Computed values

Compound  Symmetry  System  Method  Result
KSn2I4Br  I4/mcm  -  DFT-HSE06  calculated smallest direct gap 2.43 eV
InGaBN3  Imm2, No. 44  -  PET-OMat-S (machine-learned potential)  min. optical phonon freq. at Γ (imag. as negative) 73.37 cm-1
PtSe2  -  sheet, +1% uniaxial strain in its plane, at right angles to a shortest lattice vector, other dimensions held  GFN1-xTB (tight binding)  min. optical phonon freq. at Γ (imag. as negative) 145.2 cm-1
ScW3OsB5  Cmcm, No. 63  -  DFT-r2SCAN  shear modulus 177 GPa; E-modulus 446 GPa